Calculated properties

intermetallic Y$_6$Ru$_2$In [Immm, #71]; r²SCAN; energy of formation: -0.40 eV/atom
half-Heusler ScPdSb; GGA-PBEsol; energy of formation: -1.07 eV/atom
KLiReF6 [P-31c]; r²SCAN; energy of formation: -2.74 eV/atom
Nb2VRu [P4/mmm]; r²SCAN; energy of formation: -0.25 eV/atom
GeHf$_4$S$_7$Se$_3$ [P3m1, #156]; r²SCAN (remark: doubtful: it includes the strain energy of another functional's geometry); energy of formation: -1.44 eV/atom
Ca2Au3Ga4Ge [P-4m2]; r²SCAN; energy of formation: -0.55 eV/atom
intermetallic YCoCdZn$_3$ [R3m, #160]; r²SCAN; energy of formation: -0.21 eV/atom
rock-salt YSb [Fm-3m]; PBE+D3; energy of formation: -1.21 eV/atom; vs measured: formation enthalpy -50 kcal/mol (NaCl type)
CsDyCdSe$_3$ (cesium dysprosium cadmium selenide) [Cmcm, #63]; r2SCAN+rVV10; energy of formation: -1.61 eV/atom
Zr2Pt2S6TeSe [P1]; rVV10; energy of formation: -0.95 eV/atom
CsRbCd$_2$SbAs [P1, #1]; PET-OMAD-S (machine-learned potential); energy of formation: -0.40 eV/atom
BaSeO$_3$ [P2$_1$/c, #14]; r²SCAN; energy of formation: -2.02 eV/atom; vs measured: BaSeO3 (P21/m): formation enthalpy -1040.6 kJ/mol (single crystal, 298 K)
AlSb (aluminum antimonide) [F-43m, #216]; r2SCANh; energy of formation: -0.31 eV/atom; vs measured: formation enthalpy -50.2 kJ/mol
Sc$_8$RuPtPd$_4$Zn$_2$ [C2/m, #12]; GGA-PBEsol; energy of formation: -0.78 eV/atom
Tl9YSe6 [I4/m]; r2SCAN+rVV10; energy of formation: -0.71 eV/atom
intermetallic Ca$_3$Ag$_2$In$_4$ [C2/m, #12]; r²SCAN; energy of formation: -0.50 eV/atom
Na$_2$NiTeO$_6$ [P-31c, #163]; r2SCAN+U; energy of formation: -1.42 eV/atom
Cd$_4$TeSe$_3$ [Pmm2, #25]; r2SCAN+rVV10; energy of formation: -0.67 eV/atom
intermetallic Ti$_5$MoIn$_2$ [I4/mmm, #139]; r²SCAN; energy of formation: -0.22 eV/atom
intermetallic BaAuIn$_2$Al [I4mm, #107]; r²SCAN; energy of formation: -0.57 eV/atom
NiCoP$_2$S$_6$ [C2, #5]; r2SCAN+rVV10; energy of formation: -0.40 eV/atom
intermetallic Mg$_3$Y$_3$PtCu$_2$ [P-62m, #189]; r²SCAN; energy of formation: -0.47 eV/atom
intermetallic CaMgIn [P-62m, #189]; PET-OMAD-S (machine-learned potential); energy of formation: -0.36 eV/atom
MgPt$_5$Ge (magnesium platinum germanide) [P4/mmm, #123]; r²SCAN; energy of formation: -0.55 eV/atom